First-principles data

Within BEEF-vdW, C3 Ga5 N1 (space group P6_3mc, #186) is found to have a unit-cell volume (Z = 2) of 228.6 Å³ and a volume per atom of 12.70 Å³.
Al1 Co1 (space group P-6m2, #187) was studied in PBEsol, where its unit-cell volume (Z = 1) equals 23.78 Å³.
Co2 Cu3 In5 (space group P3m1, #156) was studied in r2SCAN, where its unit-cell volume equals 178.5 Å³ and its number of formula units Z equals 1.
Within MACE-MPA-0 (machine-learned potential), Li2 O5 Sc2 Se2 Sr3 (space group I4/mmm, #139) is found to have a unit-cell volume of 471.3 Å³ and a number of atoms in the cell of 28.
Within MEAM (force field), Mn3FeCo2 (space group P4/mmm) is found to have a unit-cell volume (Z = 1) of 69.44 Å³ and a volume per atom of 11.57 Å³.
Al5 Co1 Ni4 (space group P4/mmm, #123) was studied in PET-MAD-S 1.6 (machine-learned potential), where its unit-cell volume equals 116.4 Å³ and its number of formula units Z equals 1.
Within PBEsol, Br2 Zn1 (space group I-42d, #122) is found to have a unit-cell volume of 355.4 Å³ and a number of atoms in the cell of 12.
Within r2SCAN, Ti4NiSb2 (space group I4/mcm) is found to have a unit-cell volume of 518.3 Å³, a number of formula units Z of 4 and a volume per atom of 18.51 Å³.
Cu1 Ni2 Si2 (space group Pmc2_1, #26) was studied in r2SCAN, where its unit-cell volume (80 atoms) equals 939.2 Å³.
VPd6Cu5 (space group Cmmm) was studied in PET-OMat-S (machine-learned potential), where its unit-cell volume equals 329.6 Å³, its number of formula units Z equals 2 and its volume per atom equals 13.73 Å³.
V3Mo2 (space group R-3m) was studied in r2SCAN, where its unit-cell volume (hexagonal axes, Z = 3) equals 211.8 Å³ and its volume per atom equals 14.12 Å³.
Ge2Y2Te5 (space group P-3m1) was studied in PBEsol, where its unit-cell volume (Z = 1) equals 269.1 Å³.
Within PET-OMat-S (machine-learned potential), La8 P4 Se3 (space group C2/m, #12) is found to have a unit-cell volume (Z = 2) of 885.9 Å³ and a volume per atom of 29.53 Å³.
C1 Gd1 Re2 Si1 (space group Cmcm, #63) was studied in r2SCAN, where its unit-cell volume (Z = 4) equals 312.8 Å³.
Within GFN1-xTB (tight binding), In2Al5P3As4 (space group R3m) is found to have a unit-cell volume (hexagonal axes, Z = 3) of 956.0 Å³.
Li2 Mg1 O4 Zr1 (space group I-4m2, #119) was studied in r²SCAN+D3(BJ)-ATM, where its unit-cell volume (Z = 2) equals 156.8 Å³.